Calculated properties

[mBEEF] ScAlRh2 (Fm-3m): density of states within about 0.2 eV of the Fermi energy = 0.114 states/eV per atom
[MACE-MPA-0 (machine-learned potential)] Ge4Si5C3 (P3m1), +1.6% biaxial strain in the (0001) plane: cell volume per atom = 16.2 Å³/atom
[GGA-PBEsol] AgCu5 (P-62m): lowest ω_opt(Γ) (< 0 if imaginary) = 103.3 cm⁻¹, phonon-limited in-plane resistivity ρab at 300 K = 2.772 micro-ohm cm, phonon-limited electrical resistivity ρc at 300 K = 2.600 micro-ohm cm, electron-phonon coupling strength λ = 0.177, mean free path of electrons at 300 K = 28.49 nm
[r2SCAN+rVV10] Ta6Nb3Te2S3 (P21/m): bulk modulus K = 114 GPa
[r²SCAN] TiAu4 (I4/m), +0.5% uniaxial strain along [100]: density of states within about 0.2 eV of the Fermi energy = 0.647 states/eV per atom
[r²SCAN] Ca7CuPt2O12 (C2): average atomic basin volume of calcium from Bader analysis = 11.7 Å^3, average atomic basin volume of copper from Bader analysis = 11.1 Å^3, average atomic basin volume of platinum from Bader analysis = 11.8 Å^3, average atomic basin volume of oxygen from Bader analysis = 13.3 Å^3
[TASK] In4AuSb5 (R3m): density of states within about 0.2 eV of the Fermi energy = 0.365 states/eV per atom
[PBEsol+D3(BJ)] NaRbBi2Te4 (C2): direction-averaged hole mass mh (harmonic mean) = 0.792 mₑ